First-principles data

formula & space group & system & functional & remark & result & lab value \\
\hline
NaPmCr2O8 & I-4m2 & - & DFT (r2SCAN) & 4f levels left out & energy above the convex hull 0.0 meV atom⁻¹; volumetric mass density 4.00 g/cm³ & - \\
cesium nonachlorodithallate(III) (Cs3Tl2Cl9) & R-3c, No. 167 & - & r2SCAN+rVV10 & - & C11 35.4 GPa; C12 13.4 GPa; C13 9.8 GPa; C33 29.4 GPa; C44 7.5 GPa; C14 0.2 GPa & - \\
Co2Ir2Sb4TeSe3 & P1 & - & vdW-DF & - & average electron effective mass 0.45 m_0 & - \\
RbLaW2O8 & C2/m & La on Rb's site & r2SCAN with HSE06 band edges & further charges may be stable & number of unpaired electrons (q = +2) 0.00; number of unpaired electrons (q = +1) 1; number of unpaired electrons (q = -1) 1 & - \\
Sr2Hf7O16 & R-3, No. 148 & CB electrons & r2SCAN+SOC & - & thermopower S with 1e+18 carriers/cm³ at 300 K -689 uV/K; thermopower S with 1e+19 carriers/cm³ at 300 K -490 uV/K; thermopower S with 1e+20 carriers/cm³ at 300 K -292 uV/K; thermopower S with 1e+21 carriers/cm³ at 300 K -100 uV/K & - \\
beta-lead(II) oxide & Pbcm, No. 57 & C_O, in the growth limit that most favours this defect & r2SCAN+rVV10 with HSE06 band edges & - & formation energy in the +4 charge state with the Fermi level at the valence band maximum -1.90 eV; formation energy in the +3 charge state with the Fermi level at the valence band maximum -1.32 eV; formation energy in the +2 charge state with the Fermi level at the valence band maximum 0.89 eV; formation energy in the +1 charge state with the Fermi level at the valence band maximum 2.77 eV; formation energy in the -1 charge state with the Fermi level at the valence band maximum 6.66 eV; formation energy in the -2 charge state with the Fermi level at the valence band maximum 8.69 eV & - \\
Bi2Te3(0001) (R-3m)/YNbO4(010) (C2/c) junction & - & - & r2SCAN+rVV10 & - & ideal work of separation 0.31 J/m^2; shortest film–substrate distance 3.23 Å; interface dipole barrier -0.22 eV & - \\
TiRuAl2 & Fm-3m, No. 225 & - & r2SCAN+D3(BJ)-ATM & - & cell volume per atom 14.3 Å3/atom & - \\
CoAuSb6 & C2/m, No. 12 & - & r2SCAN+rVV10 & - & cobalt 3d density of states at the Fermi energy per eV per cobalt atom 0.94; gold 5d density of states at the Fermi energy per eV per gold atom 0.26; antimony 5s density of states at the Fermi energy per eV per antimony atom 0.089; antimony 5p density of states at the Fermi energy per eV per antimony atom 0.38 & - \\
NaMnAs & P4/nmm & - & DFT (r2SCAN) & - & net magnetization 0.00 Bohr magnetons per atom & - \\
CuAl4 & R-3m, No. 166 & - & DFT (PBEsol) & - & near-Fermi-level density of states (DOS, window half-width ≈ 0.2 eV) 0.383 states/eV per atom; free-carrier plasma energy averaged over all directions 8.746 eV; intraband plasma frequency ω_p (E ∥ ab) 8.951 eV; bare c-axis plasma frequency ω_p,c 8.323 eV; mean ρ_0 × λ over crystal directions 7.486 10⁻¹⁶ Ω m²; ρ_0λ within the basal plane 7.192 10⁻¹⁶ Ω m² & - \\
HfV2C2 & Immm, No. 71 & - & DFT (r2SCAN) & - & E_form -0.80 eV/atom & - \\
P63mc ZnO(0001)A on P-3m1 HfSe2(0001) & - & - & r2SCAN+rVV10 with HSE06 band edges & - & valence-band edge of the film above that of the substrate -2.06 eV; conduction-band edge of the film above that of the substrate -0.539 eV & - \\
AgMnV2O7 & C2 & - & r2SCAN+SOC & - & Ag orbital magnetic moment (spin quantization axis along [1 0 −1]) 0.005 Bohr magnetons; Mn orbital magnetic moment (spin quantization axis along [1 0 −1]) -0.027 Bohr magnetons; V orbital magnetic moment (spin quantization axis along [1 0 −1]) -0.003 Bohr magnetons & - \\
NaYGe2Br8 & P-1, No. 2 & - & r2SCAN+rVV10 & - & ΔE(VB1–VB2) 0.04 eV & - \\
Eu2MgNpO6 & P-1, No. 2 & - & DFT (r2SCAN) & - & Fermi-level DOS including spin-orbit effects 0.95 per eV per atom & - \\
strontium stannate (SrSnO3) & Cmcm, No. 63 & V_Sr, in the growth limit that most favours this defect & r2SCAN with HSE06 band edges & further charges may be stable & formation energy with the Fermi level at midgap 2.11 eV & - \\
SrSc2TiO6 & Pmn21 & - & DD-r2SCANH & - & theoretical widest band gap in the vicinity of the Fermi level 5.654 eV; theoretical energy gap between occupied and unoccupied states 5.654 eV & - \\
TiSnSSe3 & Cm, No. 8 & ε_biax = +2% in the (100) plane, all other strains zero & DFT (r2SCAN) & - & near-Fermi-level density of states (DOS, window half-width ≈ 0.2 eV) 0.239 states/eV per atom & - \\
Li2Ag4P6O18·2H2O & P-1, No. 2 & - & DFT (r2SCAN) & - & per-atom electron population of the occupied O(2p) states 4.9; occupied O 2p band center relative to the valence band maximum -4.31 eV & - \\
Pt2Zn & P2/m, No. 10 & - & DFT (r2SCAN) & - & color coordinate L* 83; CIE 1976 a* coordinate 0.00; CIE 1976 b* coordinate 3; chroma C* 3 & - \\
strontium nitrate (Sr(NO3)2) & Pa-3, No. 205 & - & DFT (r2SCAN) & - & energy above the convex hull 0.0 meV atom⁻¹; cohesive energy E_c 4.33 eV/atom; volumetric mass density 3.00 g/cm³ & density = 2.99 g/cm³ (288 to 298 K) \\
Bi6TeO12 & R-3, No. 148 & temperature: 300 & r2SCAN+rVV10 & - & lattice thermal conductivity along the most conductive direction at 300 K (BTE, r2SCAN) 3.42 W m-1 K-1; κ_L (avg., isotopically pure, 300 K, r2SCAN-BTE) 2.48 W m-1 K-1; four-phonon contribution to the total scattering rate of heat-carrying phonons at 300 K (BTE, r2SCAN) 8.8 %; κ_ph,a (300 K, r2SCAN BTE) 2.01 W m-1 K-1; b-axis κ_l at T = 300 K obtained by solving the BTE with the r²SCAN functional 2.01 W m-1 K-1; κ_L,c(300 K) from DFT (r2SCAN) + phonon BTE 3.42 W m-1 K-1 & - \\
Pb4Cd2Se3S3 & Pmmm & 1 + 1 superlattice & DFT (LDA) & doubtful: it includes the strain energy of another functional's geometry & E_form -0.58 eV/atom & - \\
Ca8Mg2Ag & C2/m, No. 12 & - & DFT (r2SCAN) & - & mean Bader basin volume V_Bader of Ca 21.5 Å3; mean Bader basin volume V_Bader of Mg 74.8 Å3; mean Bader basin volume V_Bader of Ag 68.0 Å3 & - \\
YGeS & I4/mmm & In substituting for Ge, 1 in 10 & AM05 & doubtful: it includes the strain energy of another functional's geometry & energy of substitution 0.37 eV & - \\
Ti3VO8 & C222, No. 21 & - & r2SCAN+U & - & energy above the convex hull 107 meV atom⁻¹; volumetric mass density 3.90 g/cm³ & - \\
HfZr3Pt2 & P4mm, No. 99 & - & DFT (r2SCAN) & - & spectral width of the hyperbolic regime 0.00 eV; average interband contribution to Im(ε) in the 800–2500 nm range 34 & - \\
Zr2PdMn3Al2 & P3m1, No. 156 & (10-10) biaxial strain, ε = -0.8% & DFT (r2SCAN) & doubtful & cell volume per atom 17.2 Å3/atom & - \\
CsRbCu2F6 & I422, No. 97 & pressurized to 2 GPa & MS-B86bl & - & theoretical energy gap 0.00 eV & - \\
orthorhombic La2TiO5 & - & Mg_La, crystallographic site 4c, frac. coords. [0.1, 0.25, 0.22] & r2SCAN with HSE06 band edges & further charges may be stable & transition level (2+/0) above E_v 0.78 eV; transition level (2+/0) below E_c 4.35 eV; acceptor level (0/-) above E_v 1.16 eV; acceptor level (0/-) below E_c 3.96 eV & - \\
Rb2NaNiBr6 & R-3m, No. 166 & - & r2SCAN+U+rVV10 & - & nickel 3d density of states at the Fermi energy per eV per nickel atom 0.18; bromine 4p density of states at the Fermi energy per eV per bromine atom 0.85 & - \\